DFT results

Calculations on Cd2MnBr6 [P-31m] with r²SCAN+U+rVV10 yield an exfoliation energy per unit area of 12.4 meV/Å², an E_exfoliation of 56 meV atom⁻¹, a monolayer ionization energy of 7.21 eV and a depth of the monolayer conduction band minimum below the vacuum level of 3.53 eV.

Calculations on Li2UCl6 [P-31c] with r²SCAN+rVV10 yield an exfoliation energy per unit area of 11.0 meV/Å², an E_exfoliation of 45 meV atom⁻¹ and a monolayer ionization energy of 6.30 eV.

With r²SCAN+rVV10, we obtain for Ba3Rh [Cmcm] an exfoliation energy per unit area of 44.5 meV/Å², an E_exfoliation of 256 meV atom⁻¹, a density of states D(EF) of the free-standing layer of 1.01 per eV per atom, a monolayer work function of 2.57 eV and a vertical distance between the top and bottom atoms of a layer of 4.28 Å.

With r²SCAN+rVV10, we obtain for Ta2VSe6 [C2/m] an exfoliation energy per unit area of 21.84 meV/Å².